Computed values

DD-RSH-CAM predicts that Zr on Sn's site in ZrSnS3 (Pnma) (remark: further charges may be stable) has a (+2/+1) thermodynamic transition level above the valence band edge of 1.11 eV and a (+2/+1) thermodynamic transition level below the conduction band edge of 0.53 eV.

hybrid DFT (HSE06) gives a N–vacancy defect pair (NO–VAl) in theta-alumina (remark: N_O–v_Al(-3) may not be converged; N_O–v_Al(-4) may not be converged; N_O–v_Al can rearrange into a lower defect) a (-3/-4) thermodynamic transition level above the valence band edge of 3.94 eV and a (-3/-4) thermodynamic transition level below the conduction band edge of 2.63 eV.

hybrid DFT (HSE06) predicts that an O vacancy (VO) in o-hafnium oxide (Pca2_1) has a (-1/-2) thermodynamic transition level above the valence band edge of 5.52 eV and a (-1/-2) thermodynamic transition level below the conduction band edge of 0.57 eV.

r2SCAN with HSE06 band edges gives a Se interstitial (Se_{i}) in copper vanadium selenide (P-43m) a (+2/0) thermodynamic transition level above the valence band edge of 0.18 eV, a (+2/0) thermodynamic transition level below the conduction band edge of 1.55 eV, a (0/-1) thermodynamic transition level above the valence band edge of 1.14 eV and a (0/-1) thermodynamic transition level below the conduction band edge of 0.60 eV.

DD-RSH-CAM predicts that N incorporated on the O sublattice (NO) in MgAgAsO4 (I-4) (remark: further charges may be stable) has a (0/-1) thermodynamic transition level above the valence band edge of 4.07 eV and a (0/-1) thermodynamic transition level below the conduction band edge of 2.09 eV.

DD-RSH-CAM predicts that an O vacancy (VO) in Al2CaSr5O8F2 (Fmm2) (site 8c at 0 0.15 0.48) (remark: further charges may be stable) has a (+2/0) thermodynamic transition level above the valence band edge of 4.72 eV and a (+2/0) thermodynamic transition level below the conduction band edge of 3.09 eV.

r2SCAN with HSE06 band edges predicts that Li on Zn's site in AgZnAsO4 (I-4) (remark: further charges may be stable) has a (0/-1) thermodynamic transition level above the valence band edge of 1.33 eV and a (0/-1) thermodynamic transition level below the conduction band edge of 1.47 eV.

r2SCAN with HSE06 band edges predicts that Ti incorporated on the Ta sublattice (TiTa) in barium metatantalate (P-31m) (remark: further charges may be stable) has a (-1/-2) thermodynamic transition level above the valence band edge of 5.39 eV and a (-1/-2) thermodynamic transition level below the conduction band edge of 0.54 eV.

hybrid DFT (HSE06) predicts that a S vacancy (VS) in NiCuSbS3 (P2_12_12_1) (site 4a at 0.21 0.13 0.91) (remark: further charges may be stable) has a (+1/0) thermodynamic transition level above the valence band edge of 0.31 eV and a (+1/0) thermodynamic transition level below the conduction band edge of 1.11 eV.

hybrid DFT (HSE06) predicts that Tl on Pb's site in Pb2NbO2(SeO3)2Cl (P21) (site 2a at 0.18 0 0.2) has a (+1/-1) thermodynamic transition level above the valence band edge of 1.02 eV and a (+1/-1) thermodynamic transition level below the conduction band edge of 2.57 eV.

hybrid DFT (HSE06) gives Ge vacancy in Ge8Se7S (P-1) (site 2i at 0.33 0.73 0.63) a (+2/0) thermodynamic transition level above the valence band edge of 0.04 eV, a (+2/0) thermodynamic transition level below the conduction band edge of 1.39 eV, a (0/-1) thermodynamic transition level above the valence band edge of 0.04 eV, a (0/-1) thermodynamic transition level below the conduction band edge of 1.39 eV, a (-1/-2) thermodynamic transition level above the valence band edge of 0.18 eV and a (-1/-2) thermodynamic transition level below the conduction band edge of 1.25 eV.

DD-RSH-CAM predicts that Al incorporated on the Mg sublattice (AlMg) in Mg2Na14Te9 (P-3) (remark: further charges may be stable) has a (+1/0) thermodynamic transition level above the valence band edge of 3.54 eV, a (+1/0) thermodynamic transition level below the conduction band edge of 0.48 eV, a (0/-1) thermodynamic transition level above the valence band edge of 3.58 eV and a (0/-1) thermodynamic transition level below the conduction band edge of 0.44 eV.

DD-RSH-CAM predicts that Al on Zn's site in CdZn3O4 (Pmn21) (site 2a at 0 0.82 0.5) (remark: further charges may be stable) has a (+1/0) thermodynamic transition level above the valence band edge of 3.09 eV and a (+1/0) thermodynamic transition level below the conduction band edge of 0.02 eV.

hybrid DFT (HSE06) predicts that an interstitial Ni atom (Ni_{i}) in amorphous ZrO2 (mean over sites) (remark: this method failed its lab check; a learned potential made the glass) has a (+3/+2) thermodynamic transition level above the valence band edge of 0.77 eV, a (+3/+2) thermodynamic transition level below the conduction band edge of 4.44 eV, a (+2/+1) thermodynamic transition level above the valence band edge of 2.97 eV, a (+2/+1) thermodynamic transition level below the conduction band edge of 2.24 eV, a (+1/0) thermodynamic transition level above the valence band edge of 4.25 eV and a (+1/0) thermodynamic transition level below the conduction band edge of 0.95 eV.

hybrid DFT (HSE06) predicts that an O vacancy (VO) in Hf3GeO8 (P-43m) (site 4e at 0.7 0.7 0.7) (remark: further charges may be stable) has a (+2/0) thermodynamic transition level above the valence band edge of 2.88 eV, a (+2/0) thermodynamic transition level below the conduction band edge of 3.22 eV, a (0/-2) thermodynamic transition level above the valence band edge of 5.59 eV and a (0/-2) thermodynamic transition level below the conduction band edge of 0.52 eV.

r2SCAN with HSE06 band edges predicts that Mg on Cu's site in Cu3SbSe3 (Pnma) (site 8d at 0.1 0.05 0.23) has a (+1/-1) thermodynamic transition level above the valence band edge of 1.15 eV and a (+1/-1) thermodynamic transition level below the conduction band edge of 0.17 eV.

DD-RSH-CAM gives an interstitial H atom (H_{i}) in Be3ZnSe4 (P-43m) a (+1/-1) thermodynamic transition level above the valence band edge of 1.88 eV and a (+1/-1) thermodynamic transition level below the conduction band edge of 2.11 eV.

hybrid DFT (HSE06) gives Mg incorporated on the Ga sublattice (MgGa) in ordered Ga0.5Al0.5N (P3m1) (remark: further charges may be stable) a (0/-1) thermodynamic transition level above the valence band edge of 0.48 eV and a (0/-1) thermodynamic transition level below the conduction band edge of 3.74 eV.

DD-RSH-CAM gives an interstitial W atom (W_{i}) in wurtzite aluminum nitride (P6_3mc) (remark: further charges may be stable) a (+2/+1) thermodynamic transition level above the valence band edge of 3.59 eV, a (+2/+1) thermodynamic transition level below the conduction band edge of 2.88 eV, a (+1/0) thermodynamic transition level above the valence band edge of 4.50 eV and a (+1/0) thermodynamic transition level below the conduction band edge of 1.97 eV.

r2SCAN with HSE06 band edges gives a Cu antisite on the Ca site (CuCa) in CuCaAs (P6_3/mmc) a (0/-1) thermodynamic transition level above the valence band edge of 0.01 eV and a (0/-1) thermodynamic transition level below the conduction band edge of 0.51 eV.

hybrid DFT (HSE06) gives a Se interstitial (Se_{i}) in Zn2MgSe3 (Cc) a (+1/0) thermodynamic transition level above the valence band edge of 0.28 eV and a (+1/0) thermodynamic transition level below the conduction band edge of 2.50 eV.

hybrid DFT (HSE06) gives a Se vacancy (VSe) in ordered Sr0.5Ca0.5Se (P4/nmm) (site 2c at 0.25 0.25 0.38) (remark: further charges may be stable) a (+2/+1) thermodynamic transition level above the valence band edge of 1.58 eV, a (+2/+1) thermodynamic transition level below the conduction band edge of 1.41 eV, a (+1/0) thermodynamic transition level above the valence band edge of 2.51 eV and a (+1/0) thermodynamic transition level below the conduction band edge of 0.48 eV.

DD-RSH-CAM gives an O vacancy (VO) in Dy2OS2 (Pnma) (remark: further charges may be stable; 4f levels left out) a (+2/+1) thermodynamic transition level above the valence band edge of 2.30 eV, a (+2/+1) thermodynamic transition level below the conduction band edge of 1.29 eV, a (+1/0) thermodynamic transition level above the valence band edge of 2.97 eV and a (+1/0) thermodynamic transition level below the conduction band edge of 0.62 eV.

r2SCAN with HSE06 band edges predicts that an interstitial H atom (H_{i}) in Ag2VO6As (P-1) has a (+1/0) thermodynamic transition level above the valence band edge of 2.09 eV and a (+1/0) thermodynamic transition level below the conduction band edge of 0.81 eV.